DFT results

[r²SCAN] Ba4SrInAl5 (space group P-6m2, hexagonal): imaginary dielectric function ε_2 (interband only) at 0.5 eV = 37, imaginary dielectric function ε_2 (interband only) at 0.75 eV = 33, imaginary dielectric function ε_2 (interband only) at 1 eV = 32, imaginary dielectric function ε_2 (interband only) at 1.25 eV = 22, imaginary dielectric function ε_2 (interband only) at 1.5 eV = 15, imaginary dielectric function ε_2 (interband only) at 2 eV = 16
[r²SCAN] GdRhIn2 (space group Cmcm, orthorhombic): rigidity modulus = 30.5 GPa, E-modulus = 82.6 GPa, Poisson's ratio = 0.35, mass density = 9.30 g cm⁻³, bulk modulus B = 93.4 GPa, universal anisotropic index = 2.5
[PBEsol + spin-orbit coupling] MgPdSn (space group F-43m): electron-phonon resistivity at 300 K = 6.6 μΩ·cm
[r²SCAN] MgCoNi (space group Imma, orthorhombic): average Bader volume per Mg atom = 5.7 Å³, average Bader volume per Co atom = 16.4 Å³, average Bader volume per Ni atom = 17.5 Å³